Task: estimate the PBEsol result for InB3P3As (P3m1).
Answer: lowest optical phonon at the zone centre (negative if imaginary) 32.30 cm⁻¹

Q: What does PET-OMat-S (machine-learned potential) give for Ge5Si (P21)?
A: The lowest optical phonon at the zone centre (negative if imaginary) is 57.91 cm⁻¹.

Task: estimate the r2SCAN result for Cd5ZnS2Te4 (P3m1).
Answer: lowest optical phonon at the zone centre (negative if imaginary) 19.29 cm⁻¹, mean lattice thermal conductivity at 300 K 3.279 W/(m K), lattice thermal conductivity across the c axis at 300 K 3.681 W/(m K) and mean lattice thermal conductivity at 300 K with a single isotope of each element 3.324 W/(m K)

Q: What does PET-OMAD-S (machine-learned potential) give for Cd4ZnS3Se2 (R3m)?
A: The lowest optical phonon at the zone centre (negative if imaginary) is 27.97 cm⁻¹.

Q: What does r2SCAN give for Fe3Al (Fm-3m) (+1.2% biaxial strain in the (111) plane)?
A: The lowest optical phonon at the zone centre (negative if imaginary) is 181.8 cm⁻¹.

Task: estimate the r2SCAN result for SnWO4 (Pnna) ((100) biaxial strain, ε_∥ = +2.25%, ε_⊥ = 0).
Answer: lowest optical phonon at the zone centre (negative if imaginary) -47.96 cm⁻¹

Task: estimate the PBEsol result for GaIn5As6 (P-4m2).
Answer: lowest optical phonon at the zone centre (negative if imaginary) 38.21 cm⁻¹ and lattice thermal conductivity across the c axis at 300 K 15.17 W/(m K)

Q: What does MACE-MPA-0 (machine-learned potential) give for MoCoMn2O6 (R3) (remark: doubtful: it relaxed to a cell whose proportions differ from the given one's by over 8%)?
A: The lowest optical phonon at the zone centre (negative if imaginary) is 77.18 cm⁻¹.

Task: estimate the r2SCAN result for BaAs2Bi (C2/m).
Answer: lowest optical phonon at the zone centre (negative if imaginary) 16.16 cm⁻¹

Q: What does PBEsol give for V2W5Nb (I4/mmm)?
A: The lowest optical phonon at the zone centre (negative if imaginary) is 139.6 cm⁻¹, the resistivity from phonons at 300 K (in the basal plane) is 4.220 μΩ cm, the resistivity from phonons at 300 K (along c) is 4.213 μΩ cm, the electron-phonon coupling constant λ is 0.208 and the electrons' mean free path at 300 K is 19.69 nm.

Q: What does PBEsol give for TlAlK2I6 (R3) (fixed K2ScTlI6 cell)?
A: The lowest optical phonon at the zone centre (negative if imaginary) is 26.77 cm⁻¹, the mean electronic relative permittivity is 4.300 and the long-wavelength refractive index (mean over directions) is 2.074.

Q: What does MACE-MPA-0 (machine-learned potential) give for SrS2 (Immm)?
A: The lowest optical phonon at the zone centre (negative if imaginary) is 107.0 cm⁻¹.